Calculated properties

Sc$_3$VO$_6$ (No. 148) / r²SCAN+U / axial thermal expansivity (1/a)(da/dT) at 300 K 9.2 10⁻⁶/K / axial thermal expansivity (1/b)(db/dT) at 300 K 9.2 10⁻⁶/K / lattice thermal expansion coefficient (1/c)(dc/dT) at 300 K 2.5 10⁻⁶/K
Bi$_4$In$_2$S$_9$ (No. 165) / r²SCAN+rVV10 / axial thermal expansivity (1/a)(da/dT) at 300 K 9.2 10⁻⁶/K / axial thermal expansivity (1/b)(db/dT) at 300 K 9.2 10⁻⁶/K / lattice thermal expansion coefficient (1/c)(dc/dT) at 300 K 11.6 10⁻⁶/K